DFT results

At the r2SCAN level, AgCuGa2O4 (space group P-6m2) shows a theoretical density of 6.78 g/cm3, a signed distance to the hull of all other phases (positive above) of 29 meV atom⁻¹ and an atomisation energy per atom of 4.41 eV/atom. At the r2SCAN level, YRhSb₂ (space group No. 129) shows a theoretical density of 7.85 g/cm3. According to r2SCAN, LiRh₆In₅ (space group No. 12) has a theoretical density of 10.40 g/cm3, a signed distance to the hull of all other phases (positive above) of -4 meV atom⁻¹, an atomisation energy per atom of 4.35 eV/atom and a Fermi-level density of states of 0.23 per eV per atom. At the r2SCAN+rVV10 level, amorphous (TiO₂)₀.₃₃₅(ZrO₂)₀.₃₀₃(HfO₂)₀.₂₈₁(La₂O₃)₀.₀₈₁ (remark: a learned potential made the glass) shows a density (d) of 6.154 g/cm3, a tensile modulus of 112.954 GPa, a mean cation coordination number of 6.301, an average distance between bonded atoms of 2.134 angstrom and an energy of formation from the elements of -3.597 eV/atom. According to r2SCAN, Zn₂ZrO₄ (space group No. 31) has a theoretical density of 5.54 g/cm3, a signed distance to the hull of all other phases (positive above) of 44 meV atom⁻¹ and an atomisation energy per atom of 5.35 eV/atom. At the r2SCAN level, NaAl3 (space group R-3m) shows a theoretical density of 2.14 g/cm3, an atomisation energy per atom of 2.92 eV/atom and a Fermi-level density of states of 0.354 per eV per atom. According to r2SCAN, Co₃CuAl₄ (space group No. 229) has a theoretical density of 6.14 g/cm3, a signed distance to the hull of all other phases (positive above) of 25 meV atom⁻¹, an atomisation energy per atom of 4.50 eV/atom and a Fermi-level density of states of 0.33 per eV per atom. According to r2SCAN, LiNi₄Co₄Ga₃O₁₆ (space group No. 115) has a theoretical density of 5.90 g/cm3, a signed distance to the hull of all other phases (positive above) of 22 meV atom⁻¹, an atomisation energy per atom of 4.86 eV/atom and a Fermi-level density of states of 0.19 per eV per atom. At the r2SCAN level, MgZr₂O₅ (space group No. 63) shows a theoretical density of 4.42 g/cm3, a signed distance to the hull of all other phases (positive above) of 56 meV atom⁻¹ and an atomisation energy per atom of 6.90 eV/atom. According to r2SCAN, HfIr₅In₄ (space group No. 123) has a theoretical density of 15.66 g/cm3, a mean distance to the closest neighbouring atom of 2.798 angstrom, a lattice constant a of 3.084 angstrom, a cell parameter along the c axis of 17.83 angstrom and a mean distance between the indium site and the 8 closest atoms of 2.825 angstrom. According to r2SCAN+U, Ni₂Ge₃O₈ (space group No. 166) has a theoretical density of 5.48 g/cm3 and a signed distance to the hull of all other phases (positive above) of 103 meV atom⁻¹. According to r2SCAN, Ti₄VIr₅ (space group No. 47) has a theoretical density of 13.7 g/cm3. According to r2SCAN, Y3Co2 (space group Pnnm) has a theoretical density of 5.50 g/cm3. Measurements on it find a density of 5.58 g/cm³ (single crystal, X-ray density, X-ray diffraction). At the r2SCAN+rVV10 level, amorphous (HfO₂)₀.₄₄₄(SiO₂)₀.₃₂₁(Nb₂O₅)₀.₁₄₂(Y₂O₃)₀.₀₉₃ (remark: a learned potential made the glass) shows a mass per unit volume of 5.87 g/cm3. At the r2SCAN level, PdAuO₂ (space group No. 12) (treated as non-magnetic) shows a theoretical density of 10.23 g/cm3, an atomisation energy per atom of 3.61 eV/atom and a Fermi-level density of states of 0.573 per eV per atom. At the r2SCAN level, Li₃Sc(BO₃)₂ (space group No. 14) shows a theoretical density of 2.65 g/cm3, a signed distance to the hull of all other phases (positive above) of -5 meV atom⁻¹ and an atomisation energy per atom of 5.98 eV/atom. At the r2SCAN level, Fe5Ge3 (space group Cmcm) shows a theoretical density of 8.07 g/cm3. According to r2SCAN, ZrGe (space group No. 63) has a theoretical density of 7.25 g/cm3, a signed distance to the hull of all other phases (positive above) of 12 meV atom⁻¹, an atomisation energy per atom of 5.65 eV/atom and a Fermi-level density of states of 0.29 per eV per atom. At the r2SCAN+rVV10 level, amorphous Ge₆Sb₂₄Se₇₀ (at.%) (remark: a learned potential made the glass) shows a density (d) of 4.828 g/cm3, a tensile modulus of 17.631 GPa, an average number of nearest neighbors per atom of 2.450, an average distance between bonded atoms of 2.543 angstrom and an energy of formation from the elements of -0.125 eV/atom. At the r2SCAN level, RbNaO (space group No. 166) shows a theoretical density of 3.231 g/cm3, a mean distance to the closest neighbouring atom of 2.450 angstrom, a lattice constant a of 4.024 angstrom, a cell parameter along the c axis of 27.37 angstrom and a mean distance between the sodium site and the 4 closest atoms of 2.427 angstrom. At the r2SCAN+rVV10 level, CuMgMnPtSe₄ (space group No. 164) shows a theoretical density of 6.99 g/cm3, a signed distance to the hull of all other phases (positive above) of 70 meV atom⁻¹, an atomisation energy per atom of 3.99 eV/atom and a Fermi-level density of states of 0.21 per eV per atom. At the r2SCAN level, Ca₂Ag₃InGe₄ (space group No. 115) shows a theoretical density of 6.32 g/cm3. According to r2SCAN, Re₂Ru₃Os₂Ir₅ (space group No. 38) has a theoretical density of 19.91 g/cm3, a signed distance to the hull of all other phases (positive above) of 2 meV atom⁻¹, an atomisation energy per atom of 7.30 eV/atom and a Fermi-level density of states of 0.64 per eV per atom. At the a learned potential level, amorphous (SiO₂)₀.₈₃₁(Al₂O₃)₀.₀₉₃(MgO)₀.₀₇₇ shows a mass per unit volume of 2.286 g/cm3, a number density of 68.536 atoms/nm³ and a mean cation coordination number of 4.066. According to r2SCAN+rVV10, amorphous (Al₂O₃)₀.₂₆₇(HfO₂)₀.₃₄₂(SrO)₀.₂₈₈(Y₂O₃)₀.₁₀₃ (remark: a learned potential made the glass) has a density (d) of 5.474 g/cm3, a tensile modulus of 108.669 GPa, a mean cation coordination number of 5.608, an average distance between bonded atoms of 2.174 angstrom and an energy of formation from the elements of -3.488 eV/atom.